Calculations on In2CuNb in No. 123 with r2SCAN yield a size of the Cu NMR quadrupolar coupling CQ of 19.4 MHz, a highest Cu NQR frequency of 9.70 MHz, an electric field gradient Vzz at In of 15.0 ×10²¹ V/m², a η of the EFG at In of 0.35, a size of the In NMR quadrupolar coupling CQ of 281 MHz and a highest In NQR frequency of 46.3 MHz.
Calculations on PtPdMgSc in No. 99 with r2SCAN yield a size of the Mg NMR quadrupolar coupling CQ of 1.01 MHz, a highest Mg NQR frequency of 0.303 MHz, an electric field gradient Vzz at Pd of -3.22 ×10²¹ V/m², a η of the EFG at Pd of 0.00, a size of the Pd NMR quadrupolar coupling CQ of 51.4 MHz and a highest Pd NQR frequency of 15.4 MHz.
Calculations on RuCoO4 in No. 14 with r2SCAN+U yield a size of the Ru NMR quadrupolar coupling CQ of 45.1 MHz and a highest Ru NQR frequency of 12.7 MHz.
Calculations on AlRh2Y2 in No. 71 with r2SCAN yield a size of the Al NMR quadrupolar coupling CQ of 14.0 MHz and a highest Al NQR frequency of 3.96 MHz.